DFT results

Task: estimate the r²SCAN+rVV10 result for Cs2Zr7CCl18 (R-3).
Answer: total magnetic moment per atom 0.0 μ_B/atom